Calculated properties

- Be1 N1 O2 P1 (space group Cc, no. 9): HSE06 hybrid DFT computed Eg (direct) 7.42 eV
- Zr3MoRu2Si3 (space group Amm2), -0.5% uniaxial strain along [001]: r2SCAN meta-GGA longest center-to-vertex distance in the Si coordination polyhedron 2.823 angstrom, mean lateral strain ε_lat 0.154 %
- Ag1 As1 Sr1 (space group P-62m, no. 189): r2SCAN meta-GGA electronic DOS at the Fermi energy 0.005 per eV per atom
- 21R-SiC, Al dopant on a C site, at (0, 0, 0.27), Wyckoff 3a: r2SCAN with HSE06 band edges (remark: further charges may be stable) transition level ε(3+/2+) measured from the VBM 0.85 eV, transition level ε(3+/2+) measured down from the CBM 1.89 eV, transition level ε(2+/+) measured from the VBM 0.86 eV, transition level ε(2+/+) measured down from the CBM 1.87 eV, transition level ε(+/0) measured from the VBM 1.50 eV, transition level ε(+/0) measured down from the CBM 1.24 eV
- Cs2 O3 Pb2 (space group I2_13, no. 199): r2SCAN+rVV10 1D u_rms(Cs) at 0 K 0.045 angstrom, 1D u_rms(Pb) at 0 K 0.036 angstrom, 1D u_rms(O) at 0 K 0.074 angstrom
- Ga6 Mg1 Sn2 (space group C2/m, no. 12), 119Sn Mössbauer parameters: r2SCAN meta-GGA δIS (Sn, rel. to CaSnO3 or SnO2) 2.52 mm/s, Sn Mössbauer ΔEQ 0.48 mm/s, electric field gradient (EFG) Vzz at tin nuclei -5.36 ×10²¹ V/m², electric field gradient asymmetry η at the tin nucleus 0.69
- Y4MgS2 (space group Cmcm): r2SCAN meta-GGA rigidity modulus 35 GPa, elastic modulus 88 GPa
- YMgAl (space group P-62m), (11-21) surface, ending in MgAl over Y and, on the other side, ending in 2 Al over 2 Y: r2SCAN meta-GGA surface energy averaged over both terminations 1.19 J/m^2, mean surface stress (fxx + fyy)/2 (tension positive) 0.6 N/m
- F6 K1 Os1 (space group R-3, no. 148): HSE06 hybrid DFT computed Eg (direct) 3.81 eV, computed electronic band gap Eg with SOC included 3.37 eV
- Ni1 O2 Rb1 (space group Cmce, no. 64): r2SCAN meta-GGA max. atomic moment 1.64 μ_B, volume magnetization μ0M 0.00 T, energy by which FM order is favored over the best competing order -156 meV per magnetic atom
- Al4 As4 Bi3 In3 (space group R3m, no. 160): r2SCAN meta-GGA theoretical density 5.624 g/cm3, average nearest-neighbor distance ⟨dNN⟩ 2.596 angstrom, length of lattice vector a 4.341 angstrom, unit-cell parameter c 74.86 angstrom, average Bi-site bond length (4 nearest neighbors) 2.763 angstrom
- Au2 Ca1 S4 Sn1 (space group I222, no. 23), electron transport: r2SCAN + spin-orbit coupling Seebeck coefficient at 900 K and a carrier concentration of 1e+18 cm⁻³ -552 μV K⁻¹, Seebeck coefficient at 900 K and a carrier concentration of 1e+19 cm⁻³ -356 μV K⁻¹, Seebeck coefficient at 900 K and a carrier concentration of 1e+20 cm⁻³ -172 μV K⁻¹, Seebeck coefficient at 900 K and a carrier concentration of 1e+21 cm⁻³ -55 μV K⁻¹
- Pd1 Rh2 Te6 (space group C2/m, no. 12): r2SCAN+rVV10 ε2^inter(0.5 eV) 38, ε2^inter(0.75 eV) 28, ε2^inter(1 eV) 24, ε2^inter(1.25 eV) 23, ε2^inter(1.5 eV) 27, ε2^inter(2 eV) 25
- Al1 In1 Sb2 (space group P-4m2, no. 115): r2SCAN's bands fitted to HSE06's (with spin-orbit coupling) band gap used in the calculation (HSE06 with spin-orbit coupling) 1.02 eV
- H4 Rb4 S3 Te1 (space group Cm, no. 8): MACE-MPA-0+D3(BJ) (machine-learned potential) mean atomic volume 25 A^3/atom
- C1 O2 (space group P4_2/mnm, no. 136), pressurized to 8 GPa: HSE06+BSE lowest direct exciton binding energy 4.003 eV, reflectance R at λ = 589 nm 5.864 %, index of refraction n for 589 nm light 1.639; vs experiment: C1 O2 (cubic) at ambient pressure: refractive index = 1.4 (at 589 nm, solid C1 O2)
- Ca2 La1 O6 Ru1 (space group P2_1/c, no. 14): r2SCAN meta-GGA energy above hull (E_hull) 83 meV per atom, cohesion energy 5.78 eV atom⁻¹, theoretical density 5.08 g/cm3
- Ba4GaSbO8 (space group Cmmm), at 300 K: r2SCAN meta-GGA median free path ℓ of the phonons that carry heat 37 nm, median group speed of heat-conducting phonon modes 2.5 km s⁻¹, median phonon lifetime (heat-carrying modes) 12 ps
- Ba3 Na1 O6 Ta1 (space group R-3c, no. 167), missing O atom, defect formation energy minimized over growth conditions: r2SCAN with HSE06 band edges (remark: further charges may be stable) E_f(q = +2, EF = E_VBM) -5.94 eV, E_f(q = +1, EF = E_VBM) -2.88 eV, E_f(q = 0, EF = E_VBM) 1.26 eV
- Co3 Ni1 Sc2 (space group P6_3/mmc, no. 194): r2SCAN meta-GGA local magnetic moment on Sc -0.33 μ_B, local magnetic moment on Co 1.58 μ_B, local magnetic moment on Ni 0.23 μ_B
- Sc5In6 (space group Immm): r2SCAN meta-GGA formation energy per atom -0.5 eV atom⁻¹
- As1 Sc4 Se3 (space group I4/mmm, no. 139): r2SCAN meta-GGA rigidity modulus 51.5 GPa, elastic modulus 129 GPa, negative ratio of transverse to axial strain 0.25, theoretical density 5.00 g/cm3, B 87.6 GPa, elastic anisotropy (universal index) 0.99
- HfTiZnGa (space group I-4m2): r2SCAN meta-GGA rigidity modulus 62.3 GPa, elastic modulus 159 GPa, negative ratio of transverse to axial strain 0.28, theoretical density 9.00 g/cm3, B 119 GPa, elastic anisotropy (universal index) 0.96
- F2 N2 Si1 Sr2 (space group P-3m1, no. 164): HSE06 hybrid DFT computed energy gap 2.6 eV
- Ag1 Ir2 La4 (space group R-3m, no. 166): r2SCAN+rVV10 colour parameter L* 73, a* coordinate in CIELAB color space 6, b* 9, chroma C* 11
- Ni1 P4 Si3 (space group I-42m, no. 121): r2SCAN meta-GGA elastic stiffness constant C11 183 GPa, elastic stiffness constant C12 81.2 GPa, elastic stiffness constant C13 82.2 GPa, elastic stiffness constant C33 186 GPa, elastic stiffness constant C44 87.9 GPa, elastic stiffness constant C66 87.0 GPa
- Ba2CoTiO6 (space group C2/m): r2SCAN+U elastic stiffness constant C46 -11.1 GPa
- Mn1 Se4 Si1 Tl2 (space group I-42m, no. 121): MS-B86bl (remark: doubtful: it includes the strain energy of another functional's geometry) formation energy per atom -0.5 eV atom⁻¹
- antiperovskite Sr3SbN, free holes: HSE06 + spin-orbit coupling maximum power factor per unit relaxation time (PF/τ) at 300 K 4.1 ×10¹⁰ W/(m K² s), maximum power factor per unit relaxation time (PF/τ) at 600 K 15 ×10¹⁰ W/(m K² s), maximum power factor per unit relaxation time (PF/τ) at 900 K 31 ×10¹⁰ W/(m K² s)
- Li3Sb (space group Fm-3m), +2.4% shear strain between [110] and [001]: DFT (PBEsol) lowest ω_opt(Γ) (< 0 if imaginary) 166.0 cm⁻¹
- Al1 Pt7 (space group Fm-3m, no. 225), pressurized to 4 GPa: HSE06 hybrid DFT computed energy gap 0.0 eV
- Ca4 Mn7 O24 Sr4 Ti1 (space group Cm, no. 8): r2SCAN+U energy above hull (E_hull) 38 meV per atom, theoretical density 5.11 g/cm3